DFT results

r2SCAN+SOC gives MgTe (space group P6_3/mmc, no. 194) a valence-band spin-splitting energy of 0.00 meV, a spin-splitting parameter α of the valence band of 0.00 eV Å, a spin splitting of the conduction band of 0.00 meV and a conduction band spin splitting parameter α_c of 0.00 eV Å.